Compound, Symmetry, Theory, Result, observed
YCu₂Ga₃, C2/m, r²SCAN+rVV10, shear modulus 55 GPa; Young's modulus 142 GPa, -
LaCeO₂, R3̄m, r²SCAN, shear modulus 71 GPa; Young's modulus 181 GPa, -
C5H5Cs, Pnma, r²SCAN+rVV10, shear modulus 4.1 GPa; Young's modulus 11.1 GPa; Poisson ratio 0.36; density 2.45 g/cm³; hydrostatic bulk modulus 12.6 GPa; universal anisotropy index 5.4, -
Zr₂N₂Se, P6₃/mmc, r²SCAN, shear modulus 76.0 GPa; Young's modulus 197 GPa; Poisson ratio 0.29; density 6.27 g/cm³; hydrostatic bulk modulus 160 GPa; universal anisotropy index 0.10, -
CsHgInSe3, C2/c, r²SCAN, shear modulus 10 GPa; Young's modulus 27 GPa, -
BiIn₃Te₂, I4/mmm, r²SCAN+rVV10, shear modulus 23.0 GPa; Young's modulus 59.6 GPa; Poisson ratio 0.30; density 7.51 g/cm³; hydrostatic bulk modulus 49.4 GPa; universal anisotropy index 1.1, -
CuAlSi2N4, I-4, r²SCAN+rVV10, shear modulus 134 GPa; Young's modulus 339 GPa, -
Ti₆RhBi₂, P6̄2m, r²SCAN, shear modulus 46.1 GPa; Young's modulus 121 GPa; Poisson ratio 0.31; density 7.90 g/cm³; hydrostatic bulk modulus 105 GPa; universal anisotropy index 0.46, -
chalcopyrite In₀.₅Ga₀.₅P, -, r²SCAN, shear modulus 44 GPa; Young's modulus 112 GPa, -
AgMnF₆, P1̄, r²SCAN+U, shear modulus 18 GPa; Young's modulus 45 GPa, -
TaVO₄, I4₁md, r²SCAN+U, shear modulus 105 GPa; Young's modulus 274 GPa, -
CoIr, C2/m, r²SCAN, shear modulus 132 GPa; Young's modulus 340 GPa; Poisson ratio 0.29; density 16.3 g/cm³; hydrostatic bulk modulus 264 GPa; universal anisotropy index 0.12, -
ScMg₂Pt₃, P4/mmm, r²SCAN, shear modulus 44.9 GPa; Young's modulus 122 GPa; Poisson ratio 0.35; density 11.5 g/cm³; hydrostatic bulk modulus 139 GPa; universal anisotropy index 4.7, -
MnV₂S₄, C2/m, r²SCAN, shear modulus 48.1 GPa; Young's modulus 119 GPa; Poisson ratio 0.24; density 3.90 g/cm³; hydrostatic bulk modulus 73.7 GPa; universal anisotropy index 0.27, -
Y₃Mg₃PdCuGa, P6̄, r²SCAN, shear modulus 25.2 GPa; Young's modulus 67.2 GPa; Poisson ratio 0.33; density 4.88 g/cm³; hydrostatic bulk modulus 66.3 GPa; universal anisotropy index 1.9, -
Ca2Fe2O5, Pnma, r²SCAN+U, shear modulus 60.2 GPa; Young's modulus 158 GPa; Poisson ratio 0.31; density 4.03 g/cm³; hydrostatic bulk modulus 137 GPa; universal anisotropy index 0.06, "density = 4.026 g/cm³ (X-ray density, X-ray diffraction)"
Sc₂Cr₄Si₃C₃, C2/c, r²SCAN, shear modulus 110 GPa; Young's modulus 263 GPa; Poisson ratio 0.19; density 4.88 g/cm³; hydrostatic bulk modulus 141 GPa; universal anisotropy index 0.17, -
La₄N₂Se₂S, C2/m, r²SCAN, shear modulus 26.1 GPa; Young's modulus 67.9 GPa; Poisson ratio 0.30; density 5.79 g/cm³; hydrostatic bulk modulus 56.8 GPa; universal anisotropy index 1.8, -
MnCo₅Ge₃, P6₃/mcm, r²SCAN, shear modulus 65 GPa; Young's modulus 173 GPa, -
BiIn₃Te₄, Immm, r²SCAN+rVV10, shear modulus 14.3 GPa; Young's modulus 38.9 GPa; Poisson ratio 0.36; density 7.13 g/cm³; hydrostatic bulk modulus 46.7 GPa; universal anisotropy index 0.70, -
Zn₂MnSe₃, Cc, r²SCAN, shear modulus 23.5 GPa; Young's modulus 62.5 GPa; Poisson ratio 0.33; density 4.98 g/cm³; hydrostatic bulk modulus 60.6 GPa; universal anisotropy index 0.79, -
MgGaRhO4, P4122, r²SCAN, shear modulus 83.3 GPa; Young's modulus 219 GPa; Poisson ratio 0.32; density 5.92 g/cm³; hydrostatic bulk modulus 201 GPa; universal anisotropy index 0.02, -
AgSb₅O₁₃, Cmcm, r²SCAN, shear modulus 56.8 GPa; Young's modulus 149 GPa; Poisson ratio 0.31; density 6.29 g/cm³; hydrostatic bulk modulus 133 GPa; universal anisotropy index 1.8, -
Sc₂RuPd, P4/mmm, r²SCAN, shear modulus 63.9 GPa; Young's modulus 166 GPa; Poisson ratio 0.30; density 7.27 g/cm³; hydrostatic bulk modulus 137 GPa; universal anisotropy index 0.24, -